Simulation summary

Cd4Te3Se [P-43m]
functional: r2SCAN+rVV10 with the gap of HSE06, with independent particles
max. principal optical refractive index extrapolated to zero photon energy: 2.65
Wemple–DiDomenico oscillator energy: 4.2 eV